Ir1 Pt2 (space group C2/m)
functional: r²SCAN
volume of the unit cell (Z = 2): 89.49 Å³

Al1 Ga2 N3 (space group P3m1)
functional: SevenNet-l3i5+D3(BJ) (machine-learned potential)
conventional cell volume: 66.77 Å³
number of formula units Z: 1

Mg2 S2 Se1 Zn1 (space group Cmc2$_1$)
functional: PBEsol
unit-cell volume (Z = 4): 540.5 Å³

Ag1 Cr1 Cs2 I6 (space group R$\bar{3}$m)
functional: r²SCAN+rVV10
unit cell volume (hexagonal axes): 2309 Å³
number of atoms in the cell: 60